KRbCl2F2 (space group Cmcm) by r2SCAN -> unit cell volume 561.5 Å³, number of formula units Z 4
MoRh2Ir (space group Cmcm) by r2SCAN -> cell volume V (Z = 4) 226.1 Å³